Simulation summary

MnFe₅ (space group P6/mmm); HSE06 hybrid DFT; conventional cell volume (Z = 1): 59.08 Å³; volume per atom: 9.846 Å³